Simulation summary

r2SCAN meta-GGA run on tetragonal VWMn2 (space group P4/mmm, tetragonal) finished: electronic DOS at the Fermi energy = 0.77 per eV per atom
TPSS run on KGeP (space group R3m) finished: conduction-band effective mass = 0.31 m0
r2SCAN meta-GGA run on Ti2Rh9Pd (space group P4/mmm) (remark: metallic, and in good metals electrons carry most of the heat) finished: ratio of bulk modulus to shear modulus = 1.93, longitudinal sound velocity vL = 6.17 km/s, transverse acoustic velocity = 3.41 km/s, average sound speed v_avg = 3.80 km/s, ΘD = 470 K, κ_min = 1.2 W m⁻¹ K⁻¹
r2SCAN meta-GGA run on CaPd5Si2 (space group Immm) finished: CIELAB lightness = 80, CIELAB a* (+ red, − green) = 0.00, color parameter b* = 2, colour coordinate C* (CIELAB) = 3
r2SCAN meta-GGA run on amorphous Zr77Al23 oxide (remark: a learned potential made the glass) finished: DC dielectric constant = 19.819
r2SCAN meta-GGA run on tetragonal LiMgAg3 (space group P4/mmm, tetragonal), (103) surface finished: surface energy per unit area = 0.92 J/m²
r2SCAN+rVV10 run on YSb2 (space group Pnma) finished: interband part of Im ε(ω) at a photon energy of 3 eV = 17, interband part of Im ε(ω) at a photon energy of 5 eV = 9.1
r2SCAN+rVV10 run on monoclinic CsGaSe3 (space group P21/c, monoclinic) finished: shear modulus = 7.2 GPa, Young's modulus = 18.7 GPa, Poisson's ratio = 0.30, mass per unit volume = 4.60 g cm⁻³, bulk modulus B = 15.2 GPa, universal anisotropy factor AU = 1.8